First-principles data

- triclinic C8H7EuO9S (P-1): r2SCAN+rVV10 magnetisation 0.25 T
- monoclinic MoZnCa2O6 (P21/c), calculated at 300 K: r2SCAN meta-GGA frequency below which heat is carried (50%) 78 cm-1, frequency below which heat is carried (90%) 212 cm-1